PbCrO(BO3) in Pnma, at 600 K
functional: r2SCAN+U
grain-interior phonon thermal conductivity parallel to a at 100 nm grain size: 1.7 W/mK
phonon thermal conductivity in the b direction inside one 100 nm grain: 3.4 W/mK
phonon thermal conductivity in the c direction inside one 100 nm grain: 2.3 W/mK

Ca5TaN5 in Pbcm, at 300 K
functional: DFT-r2SCAN
grain-interior phonon thermal conductivity parallel to a at 100 nm grain size: 2.9 W/mK
phonon thermal conductivity in the b direction inside one 100 nm grain: 2.4 W/mK
phonon thermal conductivity in the c direction inside one 100 nm grain: 3.6 W/mK

BaGa4O7 in P63/m, at 300 K
functional: DFT-r2SCAN
grain-interior phonon thermal conductivity parallel to a at 100 nm grain size: 3.7 W/mK
phonon thermal conductivity in the b direction inside one 100 nm grain: 3.7 W/mK
phonon thermal conductivity in the c direction inside one 100 nm grain: 3.2 W/mK

Y2CSe in R-3m, at 300 K
functional: DFT-r2SCAN
grain-interior phonon thermal conductivity parallel to a at 100 nm grain size: 7.0 W/mK
phonon thermal conductivity in the b direction inside one 100 nm grain: 7.0 W/mK
phonon thermal conductivity in the c direction inside one 100 nm grain: 6.5 W/mK

Sr2NiN2 in I4/mmm, at 600 K
functional: DFT-r2SCAN
grain-interior phonon thermal conductivity parallel to a at 100 nm grain size: 3.3 W/mK
phonon thermal conductivity in the b direction inside one 100 nm grain: 3.3 W/mK
phonon thermal conductivity in the c direction inside one 100 nm grain: 3.8 W/mK

CuHPO4 in R-3, at 300 K
functional: DFT-r2SCAN
grain-interior phonon thermal conductivity parallel to a at 100 nm grain size: 1.9 W/mK
phonon thermal conductivity in the b direction inside one 100 nm grain: 1.9 W/mK

BaLaGa3O7 in Cmm2, at 300 K
functional: DFT-r2SCAN
grain-interior phonon thermal conductivity parallel to a at 100 nm grain size: 1.6 W/mK
phonon thermal conductivity in the b direction inside one 100 nm grain: 1.5 W/mK
phonon thermal conductivity in the c direction inside one 100 nm grain: 1.3 W/mK

K2ZnP2O7 (potassium zinc pyrophosphate) in P42/mnm, at 300 K
functional: DFT-r2SCAN
grain-interior phonon thermal conductivity parallel to a at 100 nm grain size: 1.4 W/mK
phonon thermal conductivity in the b direction inside one 100 nm grain: 1.4 W/mK
phonon thermal conductivity in the c direction inside one 100 nm grain: 0.90 W/mK

Mg3Hf2ZrN6 in C2/m, at 600 K
functional: DFT-r2SCAN
grain-interior phonon thermal conductivity parallel to a at 100 nm grain size: 4.8 W/mK
phonon thermal conductivity in the b direction inside one 100 nm grain: 4.6 W/mK
phonon thermal conductivity in the c direction inside one 100 nm grain: 2.9 W/mK

ZrSi2O6 in C2/c, at 600 K
functional: DFT-r2SCAN
grain-interior phonon thermal conductivity parallel to a at 100 nm grain size: 2.9 W/mK
phonon thermal conductivity in the b direction inside one 100 nm grain: 3.0 W/mK
phonon thermal conductivity in the c direction inside one 100 nm grain: 5.2 W/mK

TaCl4 in C2/m, at 300 K
functional: r2SCAN+rVV10
grain-interior phonon thermal conductivity parallel to a at 100 nm grain size: 0.61 W/mK
phonon thermal conductivity in the b direction inside one 100 nm grain: 6.5 W/mK
phonon thermal conductivity in the c direction inside one 100 nm grain: 0.64 W/mK

Mn11Pd21 in P4/mmm, at 600 K
functional: DFT-r2SCAN
remark: metallic, and in good metals electrons carry most of the heat; the lattice part leaves out scattering by electrons, so may be too high
grain-interior phonon thermal conductivity parallel to a at 100 nm grain size: 1.9 W/mK
phonon thermal conductivity in the b direction inside one 100 nm grain: 1.9 W/mK
phonon thermal conductivity in the c direction inside one 100 nm grain: 2.1 W/mK

RbSmS2 in R-3m, at 300 K
functional: r2SCAN+rVV10
grain-interior phonon thermal conductivity parallel to a at 100 nm grain size: 3.5 W/mK
phonon thermal conductivity in the b direction inside one 100 nm grain: 3.5 W/mK
phonon thermal conductivity in the c direction inside one 100 nm grain: 1.8 W/mK

VNICl3 in P-1, at 300 K
functional: r2SCAN+U+rVV10
grain-interior phonon thermal conductivity parallel to a at 100 nm grain size: 1.1 W/mK
phonon thermal conductivity in the b direction inside one 100 nm grain: 1.4 W/mK
phonon thermal conductivity in the c direction inside one 100 nm grain: 0.69 W/mK

RaAl4S7 in Pmn21, at 600 K
functional: DFT-r2SCAN
grain-interior phonon thermal conductivity parallel to a at 100 nm grain size: 0.61 W/mK
phonon thermal conductivity in the b direction inside one 100 nm grain: 0.78 W/mK
phonon thermal conductivity in the c direction inside one 100 nm grain: 0.99 W/mK

TiGeTe6 in C2/m, at 600 K
functional: r2SCAN+rVV10
grain-interior phonon thermal conductivity parallel to a at 100 nm grain size: 0.20 W/mK
phonon thermal conductivity in the b direction inside one 100 nm grain: 1.6 W/mK
phonon thermal conductivity in the c direction inside one 100 nm grain: 0.33 W/mK

NiIrF6 in R-3, at 300 K
functional: r2SCAN+U
grain-interior phonon thermal conductivity parallel to a at 100 nm grain size: 6.6 W/mK
phonon thermal conductivity in the b direction inside one 100 nm grain: 6.6 W/mK
phonon thermal conductivity in the c direction inside one 100 nm grain: 8.9 W/mK

HoFeO3 (holmium orthoferrite) in Pnma, at 300 K
functional: r2SCAN+U
grain-interior phonon thermal conductivity parallel to a at 100 nm grain size: 3.5 W/mK
phonon thermal conductivity in the b direction inside one 100 nm grain: 3.6 W/mK
phonon thermal conductivity in the c direction inside one 100 nm grain: 3.6 W/mK

HoSF in P4/nmm, at 600 K
functional: DFT-r2SCAN
grain-interior phonon thermal conductivity parallel to a at 100 nm grain size: 2.3 W/mK
phonon thermal conductivity in the b direction inside one 100 nm grain: 2.3 W/mK
phonon thermal conductivity in the c direction inside one 100 nm grain: 1.7 W/mK

BaLa2Se4 in Cmcm, at 600 K
functional: r2SCAN+rVV10
grain-interior phonon thermal conductivity parallel to a at 100 nm grain size: 0.76 W/mK
phonon thermal conductivity in the b direction inside one 100 nm grain: 0.61 W/mK
phonon thermal conductivity in the c direction inside one 100 nm grain: 0.55 W/mK

K2CaZrSe4 in P2/m, at 300 K
functional: r2SCAN+rVV10
grain-interior phonon thermal conductivity parallel to a at 100 nm grain size: 2.2 W/mK
phonon thermal conductivity in the b direction inside one 100 nm grain: 3.1 W/mK
phonon thermal conductivity in the c direction inside one 100 nm grain: 1.8 W/mK

RbGdTe4 in P4/nbm, at 300 K
functional: r2SCAN+rVV10
grain-interior phonon thermal conductivity parallel to a at 100 nm grain size: 1.4 W/mK
phonon thermal conductivity in the b direction inside one 100 nm grain: 1.4 W/mK
phonon thermal conductivity in the c direction inside one 100 nm grain: 0.47 W/mK

ZnTeO4 in P2/c, at 600 K
functional: DFT-r2SCAN
grain-interior phonon thermal conductivity parallel to a at 100 nm grain size: 2.6 W/mK
phonon thermal conductivity in the b direction inside one 100 nm grain: 2.2 W/mK
phonon thermal conductivity in the c direction inside one 100 nm grain: 3.0 W/mK

Y4C7 in P21/c, at 300 K
functional: DFT-r2SCAN
grain-interior phonon thermal conductivity parallel to a at 100 nm grain size: 5.7 W/mK
phonon thermal conductivity in the b direction inside one 100 nm grain: 2.0 W/mK
phonon thermal conductivity in the c direction inside one 100 nm grain: 2.4 W/mK